DFT (r2SCAN) predicts that Mg5Rh4Zn (P4/mmm) has an energy above the convex hull of 51 meV atom⁻¹, a cohesive energy of 3.60 eV per atom, a total density of states (TDOS) at EF of 0.39 per eV per atom, a bare electronic specific heat coefficient γ of 9.1 mJ/(mol K²) and a density of 6.56 g/cm^3.
DFT (r2SCAN) predicts that Al4Rh3 (R-3m) has an energy above the convex hull of 64 meV atom⁻¹, a cohesive energy of 5.36 eV per atom, a total density of states (TDOS) at EF of 0.48 per eV per atom, a bare electronic specific heat coefficient γ of 7.91 mJ/(mol K²) and a density of 6.77 g/cm^3.
r²SCAN, harmonic, at constant volume predicts that Ge6HgIn14S28 (P-1) has a harmonic phonon specific heat Cph at 298 K using the r2SCAN functional of 1137 J/(mol K).
DFT (r2SCAN) gives Al5Ba5P (P-6m2) an energy above the convex hull of 40 meV atom⁻¹, a cohesive energy of 3.34 eV per atom, a total density of states (TDOS) at EF of 0.20 per eV per atom, a bare electronic specific heat coefficient γ of 5.3 mJ/(mol K²) and a density of 4.20 g/cm^3.
DFT (r2SCAN) predicts that AgAlCa4 (P4/mmm) has an energy above the convex hull of 52 meV atom⁻¹, a cohesive energy of 2.64 eV per atom, a total density of states (TDOS) at EF of 0.86 per eV per atom, a bare electronic specific heat coefficient γ of 12.18 mJ/(mol K²) and a density of 2.63 g/cm^3.
PBEsol+DMFT gives Co4IrNi3 (P3m1) a Sommerfeld constant of 106.24 mJ/(mol K²).
DFT (r2SCAN) predicts that Mo2NbTa (Fm-3m) has an energy above the convex hull of 3 meV atom⁻¹, a cohesive energy of 6.58 eV per atom, a total density of states (TDOS) at EF of 0.54 per eV per atom, a bare electronic specific heat coefficient γ of 5.08 mJ/(mol K²), a density of 11.61 g/cm^3 and a formation energy with SOC of -0.166 eV per atom.
DFT (r2SCAN) predicts that FeSn2Y6 (P-62m) has an energy above the convex hull of 42 meV atom⁻¹, a cohesive energy of 4.46 eV per atom, a total density of states (TDOS) at EF of 0.32 per eV per atom, a bare electronic specific heat coefficient γ of 6.75 mJ/(mol K²), a density of 5.45 g/cm^3 and a formation energy with SOC of -0.475 eV per atom.
PET-OMAD-S (machine-learned potential) gives RhTa3 (Pm-3n) a frequency of the lowest Γ-point optical mode (negative values denote imaginary frequencies) of 94.89 cm⁻¹, an average linear CTE at 300 K of 6.069 ×10⁻⁶ K⁻¹, a mean Gruneisen parameter ⟨γ⟩ (300 K) of 1.597, an isobaric heat capacity Cp at T = 300 K of 97.16 J/(mol K) and an entropy at 298.15 K of 152.56 J/(mol K).
DFT (r2SCAN) gives TaPd (P4/nmm) a mass-specific heat capacity at 300 K of 0.172 J/(g K) and an electronic contribution to the heat capacity of 0.8 J/(mol K).
PBEsol+DMFT predicts that CuRhZn2 (P4mm) has a Sommerfeld constant of 4.104 mJ/(mol K²).
DFT (r2SCAN) predicts that LiGdP4O12 (C2/c) has an isochoric heat capacity CV at T = 50 K of 43 J/(mol K), an isochoric heat capacity CV at T = 100 K of 110 J/(mol K), an isochoric heat capacity CV at T = 200 K of 214 J/(mol K), an isochoric heat capacity CV at T = 298 K of 281 J/(mol K), an isochoric heat capacity CV at T = 600 K of 380 J/(mol K) and an isochoric heat capacity CV at T = 1000 K of 419 J/(mol K).
DFT (r2SCAN) gives B19 MoRh a frequency of the lowest Γ-point optical mode (negative values denote imaginary frequencies) of 42.36 cm⁻¹, an average linear CTE at 300 K of 7.293 ×10⁻⁶ K⁻¹, a mean Gruneisen parameter ⟨γ⟩ (300 K) of 2.290, an isobaric heat capacity Cp at T = 300 K of 48.70 J/(mol K) and an entropy at 298.15 K of 62.44 J/(mol K).
DFT (r2SCAN) gives In4IrPdSr2 (Amm2) an energy above the convex hull of 1 meV atom⁻¹, a cohesive energy of 3.66 eV per atom, a total density of states (TDOS) at EF of 0.42 per eV per atom, a bare electronic specific heat coefficient γ of 8.00 mJ/(mol K²), a density of 7.91 g/cm^3 and a formation energy with SOC of -0.605 eV per atom.
PBEsol+DMFT predicts that ZrNbGa2Sb2 (P4mm) has a Sommerfeld constant of 8.610 mJ/(mol K²).
PET-MAD, harmonic, at constant volume, on a structure that the potential relaxed and DFT didn't predicts that HfSi6 (Cmcm) has a harmonic vibrational heat capacity at T = 298 K using a machine-learning force field (MLFF) of 144.2 J/(mol K).
r²SCAN+rVV10 gives a-Ge0.39P0.12Se0.27S0.22 (remark: a learned potential made the glass) a vibrational entropy at 300 K of 4.20 k_B per atom and a zero-point vibrational energy of 34.5 meV atom⁻¹.
DFT (r2SCAN) gives AlNbRu2 (P4/mmm) an energy above the convex hull of 77 meV atom⁻¹, a cohesive energy of 6.33 eV per atom, a total density of states (TDOS) at EF of 0.13 per eV per atom, a bare electronic specific heat coefficient γ of 1.28 mJ/(mol K²) and a density of 9.20 g/cm^3.
DFT (r2SCAN) gives CaO4Se (Cmce) a phonon contribution to the entropy (T = 50 K) of 8.4 J/(mol K), a phonon contribution to the entropy (T = 100 K) of 33.6 J/(mol K), a phonon contribution to the entropy (T = 200 K) of 82.8 J/(mol K), a phonon contribution to the entropy (T = 298 K) of 123.0 J/(mol K), a phonon contribution to the entropy (T = 600 K) of 210.0 J/(mol K) and a phonon contribution to the entropy (T = 1000 K) of 281.4 J/(mol K).
r²SCAN+U gives K2MnV2O7 (P-421m) an isochoric heat capacity CV at T = 50 K of 67 J/(mol K), an isochoric heat capacity CV at T = 100 K of 128 J/(mol K), an isochoric heat capacity CV at T = 200 K of 194 J/(mol K), an isochoric heat capacity CV at T = 298 K of 230 J/(mol K), an isochoric heat capacity CV at T = 600 K of 275 J/(mol K) and an isochoric heat capacity CV at T = 1000 K of 289 J/(mol K).
DFT (r2SCAN) predicts that Mg15Al (P-6m2) has an energy above the convex hull of 11 meV atom⁻¹, a cohesive energy of 1.82 eV per atom, a total density of states (TDOS) at EF of 0.37 per eV per atom, a bare electronic specific heat coefficient γ of 13.9 mJ/(mol K²) and a density of 1.84 g/cm^3.
DFT (r2SCAN) gives TiTaC2 (P4/mmm) a phonon contribution to the entropy (T = 50 K) of 3.2 J/(mol K), a phonon contribution to the entropy (T = 100 K) of 14.8 J/(mol K), a phonon contribution to the entropy (T = 200 K) of 42.0 J/(mol K), a phonon contribution to the entropy (T = 298 K) of 66.8 J/(mol K), a phonon contribution to the entropy (T = 600 K) of 124.4 J/(mol K) and a phonon contribution to the entropy (T = 1000 K) of 172.4 J/(mol K).
r²SCAN+rVV10 gives Au4Ba3Sb2 (C2/m) an energy above the convex hull of 45 meV atom⁻¹, a cohesive energy of 3.98 eV per atom, a total density of states (TDOS) at EF of 0.25 per eV per atom, a bare electronic specific heat coefficient γ of 5.31 mJ/(mol K²), a density of 8.96 g/cm^3 and a formation energy with SOC of -0.915 eV per atom.
DFT (r2SCAN) predicts that Sc3SiC3 (Cmcm) has an energy above the convex hull of 11 meV atom⁻¹, a cohesive energy of 6.27 eV per atom, a total density of states (TDOS) at EF of 0.25 per eV per atom, a bare electronic specific heat coefficient γ of 4.13 mJ/(mol K²) and a density of 3.56 g/cm^3.
PBEsol+DMFT gives Ga12V (Im-3) a Sommerfeld constant of 20.75 mJ/(mol K²).
PBEsol+DMFT predicts that the (100) surface of RuCo2Cu (I-4m2) (5.3 Å film) has a Sommerfeld constant of 77.20 mJ/(mol K²).
DFT (r2SCAN) gives MoCoZn (I4mm) an energy above the convex hull of 90 meV atom⁻¹, a cohesive energy of 3.89 eV per atom, a total density of states (TDOS) at EF of 0.38 per eV per atom, a bare electronic specific heat coefficient γ of 2.70 mJ/(mol K²) and a density of 9.20 g/cm^3.
DFT (r2SCAN) gives AsEu6O12 (R-3) an energy above the convex hull of 15 meV atom⁻¹, a cohesive energy of 5.42 eV per atom, a total density of states (TDOS) at EF of 0.52 per eV per atom, a bare electronic specific heat coefficient γ of 23.2 mJ/(mol K²) and a density of 7.47 g/cm^3.
DFT (r2SCAN) predicts that Ge2La3Zn2 (Immm) has an energy above the convex hull of 8 meV atom⁻¹, a cohesive energy of 3.98 eV per atom, a total density of states (TDOS) at EF of 0.43 per eV per atom, a bare electronic specific heat coefficient γ of 7.07 mJ/(mol K²) and a density of 6.44 g/cm^3.
PBEsol+DMFT predicts that Co3LaPd2 (Cmmm) has a Sommerfeld constant of 140.28 mJ/(mol K²).
DFT (r2SCAN) predicts that InPtTb (P-62m) (remark: 4f levels left out) has an energy above the convex hull of 0.0 meV atom⁻¹, a total density of states (TDOS) at EF of 0.81 per eV per atom, a bare electronic specific heat coefficient γ of 5.73 mJ/(mol K²), a density of 11.96 g/cm^3 and a formation energy with SOC of -1.131 eV per atom.
DFT (r2SCAN) predicts that HfInMnS3 (Cmcm) has an isochoric heat capacity CV at T = 50 K of 52.2 J/(mol K), an isochoric heat capacity CV at T = 100 K of 91.8 J/(mol K), an isochoric heat capacity CV at T = 200 K of 127.8 J/(mol K), an isochoric heat capacity CV at T = 298 K of 138.6 J/(mol K), an isochoric heat capacity CV at T = 600 K of 147.0 J/(mol K) and an isochoric heat capacity CV at T = 1000 K of 148.8 J/(mol K).